{"formula": "fcc Rh", "xc": "r2SCAN", "volume of the unit cell [Å³]": 54.85, "number of atoms in the cell": 4, "volume per atom [Å³]": 13.71}
{"formula": "hexagonal Cu2Y3", "sg": "P63/m", "xc": "PBEsol", "volume of the unit cell [Å³]": 230.9, "number of atoms in the cell": 10}
{"formula": "monoclinic BeN2Si", "sg": "Cm", "xc": "HSE06", "volume of the unit cell [Å³]": 198.5, "number of formula units Z": 6}
{"formula": "orthorhombic ordered Ta1.5Nb0.5Ni", "sg": "Amm2", "xc": "MACE-MPA-0 (machine-learned potential)", "volume of the unit cell (12 atoms) [Å³]": 188.0}
{"formula": "tetragonal P3Y2Zr", "sg": "I4/mmm", "xc": "N12", "volume of the unit cell (12 atoms) [Å³]": 237.0, "volume per atom [Å³]": 19.75}
{"formula": "delta-NV", "xc": "PBE", "volume of the unit cell [Å³]": 69.73, "number of atoms in the cell": 8}
{"formula": "monoclinic CoNiP4", "sg": "P21/c", "xc": "r2SCAN", "volume of the unit cell (Z = 2) [Å³]": 160.0}
{"formula": "hexagonal GeTe", "sg": "P63mc", "xc": "r2SCAN+rVV10", "volume of the unit cell [Å³]": 149.5, "number of formula units Z": 2, "volume per atom [Å³]": 37.37}
{"formula": "tetragonal GeNbTa", "sg": "I4/mmm", "xc": "r2SCAN", "volume of the unit cell [Å³]": 207.7, "number of formula units Z": 4}
{"formula": "cubic AlOSc3", "sg": "Pm-3m", "xc": "LDA", "volume of the unit cell [Å³]": 78.88, "number of formula units Z": 1}
{"formula": "orthorhombic ordered PbSn2Cd0.5Hg0.5Te4", "sg": "Fmmm", "xc": "r2SCAN", "volume of the unit cell [Å³]": 2041, "number of atoms in the cell": 64}
{"formula": "tetragonal Al7Ni", "sg": "I4/mmm", "xc": "r2SCAN", "volume of the unit cell (Z = 2) [Å³]": 237.5, "volume per atom [Å³]": 14.84}
{"formula": "Sc4TiVCo6", "sg": "C2/m", "xc": "r2SCAN+rVV10", "remark": "doubtful", "volume of the unit cell [Å³]": 344.8, "number of formula units Z": 2}
{"formula": "triclinic AlO7P2Rb", "sg": "P-1", "xc": "r2SCAN", "volume of the unit cell [Å³]": 281.8, "number of atoms in the cell": 22}
{"formula": "tetragonal AsBaCdH", "sg": "P4/nmm", "xc": "PET-MAD-S 1.6 (machine-learned potential)", "volume of the unit cell (8 atoms) [Å³]": 186.6}
{"formula": "hexagonal LiNd3S7Si", "sg": "P63", "xc": "r2SCAN", "volume of the unit cell (Z = 2) [Å³]": 516.7}